At the a switching path (energies and Berry phases in r2SCAN) level, SrHf2O5 (Amm2) shows an ideal switching field of 9.6 MV/cm.